[r2SCAN+rVV10] CdSn5Br12 (C2/m): energy above the convex hull = 48 meV atom⁻¹, cohesive energy Ec = 2.85 eV atom⁻¹, density ρ = 4.66 g/cm^3, formation energy per atom including spin-orbit coupling = -0.810 eV atom⁻¹
[r2SCAN+rVV10] C10H9Cl2HgN3 (P-1): energy above the convex hull = 244 meV atom⁻¹, cohesive energy Ec = 4.75 eV atom⁻¹, density ρ = 2.63 g/cm^3, formation energy per atom including spin-orbit coupling = -0.117 eV atom⁻¹